Calculated properties

Task: estimate the LDA result for Ga6AlAs6Sb (Cm).
Answer: cell volume V (Z = 2) 652.1 Å³

Q: What does PBEsol give for Ru4NiSi10 (I4/m)?
A: The cell volume V (Z = 2) is 416.5 Å³ and the volume per atom is 13.88 Å³.

Task: estimate the r²SCAN result for RbMg4Bi3 (P4/mmm, #123).
Answer: cell volume V (Z = 1) 261.6 Å³

Q: What does r²SCAN+rVV10 give for CdZnTe2 (I-42d, #122)?
A: The cell volume V is 498.6 Å³ and the number of formula units Z is 4.

Task: estimate the revTPSS result for FeB-type YNi (Pnma).
Answer: cell volume V 157.2 Å³ and number of formula units Z 4

Q: What does r²SCAN give for Li2AgBiS4 (I-42m)?
A: The cell volume V is 369.2 Å³, the number of formula units Z is 2 and the volume per atom is 23.07 Å³.

Task: estimate the revTPSS result for Ta7B2C6 (P-3m1, #164).
Answer: cell volume V 159.0 Å³ and number of formula units Z 1

Q: What does PBEsol+D3 give for Ga2AlPAs2 (Imm2, #44)?
A: The cell volume V is 261.6 Å³ and the number of formula units Z is 2.

Task: estimate the r²SCAN+rVV10 result for Li2TaNbO4 (Pmma, #51).
Answer: cell volume V (16 atoms) 150.6 Å³

Task: estimate the PBEsol result for CaMn4C3 (P4/mmm, #123).
Answer: cell volume V 86.72 Å³ and number of formula units Z 1

Task: estimate the r²SCAN+rVV10 result for Hg3Te2S (P-4m2, #115).
Answer: cell volume V 377.3 Å³ and number of formula units Z 2

Task: estimate the PBEsol result for Nb4TaTi3Si4 (C2/m, #12).
Answer: cell volume V 375.2 Å³ and number of formula units Z 2

Task: estimate the r²SCAN result for In2Ga3As5 (R3m, #160).
Answer: cell volume V (hexagonal axes) 751.6 Å³, number of formula units Z 3 and volume per atom 25.05 Å³

Q: What does rVV10 give for Sc2Bi2Sb2Te9 (Cm, #8)?
A: The cell volume V is 1020 Å³, the number of formula units Z is 2 and the volume per atom is 33.99 Å³.

Task: estimate the PBE result for GaAlN2 (Cm, #8).
Answer: cell volume V 179.5 Å³ and number of formula units Z 4

Q: What does MACE-MPA-0 (machine-learned potential) give for HfAuGa (F-43m)?
A: The cell volume V (12 atoms) is 246.8 Å³.

Task: estimate the r²SCAN result for PtAlO2 (P63/mmc, #194).
Answer: cell volume V (Z = 2) 82.96 Å³

Task: estimate the PET-OMat-S (machine-learned potential) result for ZnScPdNi (F-43m, #216).
Answer: cell volume V (Z = 4) 240.9 Å³ and volume per atom 15.06 Å³

Q: What does PET-OMat-S+D3(BJ) (machine-learned potential) give for InAl2AsSb2 (Cm)?
A: The cell volume V is 343.0 Å³ and the number of formula units Z is 2.

Task: estimate the r²SCAN result for YGa3 (Pm-3m).
Answer: cell volume V 76.49 Å³, number of atoms in the cell 4 and volume per atom 19.12 Å³

Task: estimate the r²SCAN+U+rVV10 result for lithium orthovanadate (Pmn21, #31).
Answer: cell volume V (16 atoms) 165.4 Å³

Task: estimate the SCAN+rVV10 result for magnesium telluride (Pmmn, #59).
Answer: cell volume V 423.2 Å³, number of formula units Z 6 and volume per atom 35.26 Å³

Task: estimate the HSE06 result for IrSnTe4 (C2/m).
Answer: cell volume V (Z = 2) 335.7 Å³

Task: estimate the WC result for PtPd2 (Cmcm).
Answer: cell volume V (Z = 4) 176.7 Å³